First-principles data

Q: What does SevenNet-0 (machine-learned potential) give for AlNO₄ [#152]?
A: The unit cell volume (Z = 3) is 189.6 Å³.

Task: estimate the PET-OMat-S (machine-learned potential) result for Sc3Li4Si4 [Immm].
Answer: unit cell volume 354.2 Å³, number of formula units Z 2 and volume per atom 16.10 Å³

Q: What does MACE-MPA-0 (machine-learned potential) give for Ta₈Si [#139]?
A: The unit cell volume (18 atoms) is 316.9 Å³ and the volume per atom is 17.61 Å³.

Task: estimate the r2SCAN+U result for ordered W₀.₅Mo₀.₅O₃ [#143].
Answer: unit cell volume (24 atoms) 358.1 Å³

Q: What does PET-MAD-S 1.6 (machine-learned potential) give for CsRbAuCl [R3m]?
A: The unit cell volume (hexagonal axes, 12 atoms) is 498.0 Å³.

Task: estimate the GGA-PBEsol result for Hg3BeTe4 [R3m].
Answer: unit cell volume (hexagonal axes, 24 atoms) 754.2 Å³ and volume per atom 31.42 Å³

Task: estimate the r2SCAN meta-GGA result for RhScCa₃O₆ [#167].
Answer: unit cell volume (hexagonal axes, Z = 6) 798.6 Å³ and volume per atom 12.10 Å³

Q: What does PBEsol+U give for AlTlCu₂S₄ [#121]?
A: The unit cell volume (16 atoms) is 316.3 Å³.

Q: What does HSE12s give for PdTa₅ [#2]?
A: The unit cell volume (6 atoms) is 105.0 Å³.

Q: What does r2SCAN meta-GGA give for Al₄FeMnMo₆C₄ [#8] (remark: doubtful)?
A: The unit cell volume is 404.8 Å³ and the number of atoms in the cell is 32.

Q: What does PET-MAD-S 1.6 (machine-learned potential) give for AlZn₃Ca₂ [#194]?
A: The unit cell volume (Z = 2) is 239.0 Å³.

Q: What does MACE-MPA-0 (machine-learned potential) give for NiRuIrSi₃ [#6]?
A: The unit cell volume (Z = 2) is 155.0 Å³.

Task: estimate the r2SCAN+rVV10 result for BiSbAsTe₃SI [#160].
Answer: unit cell volume (hexagonal axes) 752.9 Å³ and number of formula units Z 3

Q: What does GGA-PBE give for Zr₂BiNaO₆ [#12]?
A: The unit cell volume is 344.8 Å³, the number of formula units Z is 2 and the volume per atom is 17.24 Å³.

Task: estimate the vdW-DF2 result for ZrCdO₃ [#161].
Answer: unit cell volume (hexagonal axes) 423.0 Å³ and number of atoms in the cell 30

Task: estimate the r2SCAN meta-GGA result for ErSF [#129] (remark: not the ground state).
Answer: unit cell volume 95.74 Å³, number of formula units Z 2 and volume per atom 15.96 Å³